First-principles data

Calculations on double perovskite La2NiRuO6 with DFT-r2SCAN (remark: other calculations of this phase find no net moment) yield a net magnetic moment of 4.0 μB/formula unit.
Calculations on NbCrN2 (#156) with DFT-PBEsol (remark: another spin order may be lower) yield a net magnetic moment of 1.23 μB/formula unit.
With PBE+D3(BJ), we obtain for BiVSe4 (P-6m2) (remark: another spin order may be lower) a net magnetic moment of 0.99 μB/formula unit.
With DFT-HSE06, we obtain for BaInGeH (#156) a magnetic moment of 0.00 μB/formula unit.
With PBE+U, we obtain for Na2Mn2TeO6 (#12) a total spin moment of 0.00 μB/formula unit.
Calculations on RbAg3Te2 (#12) with r²SCAN+rVV10 yield a total spin moment per formula unit of 0.00 μB.
With PBE+D3, we obtain for L21 Cu2MnIn a net moment per formula unit of 3.67 μB.
Calculations on GaAl2BC (#194) with DFT-r2SCAN yield a magnetic moment of 0.00 μB/formula unit.
Calculations on V2Ti2O7 (Fd-3m) with DFT (LDA) (remark: another spin order may be lower) yield a total magnetic moment of 3.98 μB per formula unit.
With PBE+D3(BJ), we obtain for CuScAsCl (#160) (remark: another spin order may be lower) a magnetic moment of 0.54 μB/formula unit.
With rev-vdW-DF2, we obtain for kotulskite (palladium monotelluride) (#194) a total magnetic moment per formula unit of 0.00 μB.
With PBE+rVV10L, we obtain for SrRuS3 (Imma) (remark: another spin order may be lower) a net magnetisation of 1.76 μB per formula unit.
With DFT-r2SCAN, we obtain for KPdU2S4 (#63) a total magnetic moment of 5.00 μB per formula unit.
With DFT-PBEsol, we obtain for BaScGe2 (#63) a net magnetic moment of 0.00 μB/formula unit.
Calculations on Cs2K3AgAs2 (#166) with r²SCAN+rVV10 yield a net moment per formula unit of 0.00 μB.
Calculations on Cd2GeSiAs4 (I-4) with r²SCAN+rVV10 yield a net magnetic moment of 0.00 μB/formula unit.
With DFT-r2SCAN, we obtain for ZnMnCr4S8 (F-43m) a magnetic moment of 7.0 μB per formula unit.
With vdW-DF2, we obtain for CsCl-type TiCo a total magnetic moment per formula unit of 0.89 μB.
Calculations on SrCaFeGeO6 (P4/nmm) with DFT-r2SCAN (remark: another spin order may be lower) yield a total magnetic moment of 3.96 μB/formula unit.
With DFT-r2SCAN, we obtain for Cs2CuP (#63) a magnetic moment per formula unit of 0.00 μB.
Calculations on MgAm6WO12 (#148) with r²SCAN+U yield a total spin moment per formula unit of 0.00 μB.
Calculations on CsGdSeS (#187) with r²SCAN+rVV10 yield a net moment per formula unit of 0.00 μB.
Calculations on RbAgHgTe2 (I-4m2) with HSEsol yield a magnetic moment per formula unit of 0.00 μB.
Calculations on LiAs3O8 (#13) with r²SCAN+rVV10 yield a total magnetic moment per formula unit of 0.00 μB.
With r²SCAN+rVV10, we obtain for Sc6Ga2O (#225) a total magnetic moment per formula unit of 3.64 μB.
With r²SCAN+rVV10, we obtain for potassium uranate (#139) a net magnetic moment of 0.00 μB per formula unit.
With optB86b-vdW, we obtain for ZnGaPS (#160) a net moment of 0.00 μB/formula unit.
Calculations on dirubidium tetrachlorochromate (#64) with r²SCAN+U+rVV10 yield a net moment of 4.00 μB/formula unit.
With r²SCAN+rVV10, we obtain for AgCdF3 (#161) a net moment per formula unit of 0.00 μB.
With DFT-r2SCAN, we obtain for Ca2YN2 (#164) a total magnetic moment per formula unit of 0.00 μB.
Calculations on Ga3SbP2 (#9) with DFT-HSE06 yield a magnetic moment of 0.00 μB/formula unit.
Calculations on tetragonal spinel cadmium manganite with r²SCAN+U yield a net moment of 0.00 μB/formula unit.